Computed values

According to r²SCAN, Sr2CoAsO6 [I4/m] (remark: not the ground state) has a formation energy from the elements of -2.19 eV/atom.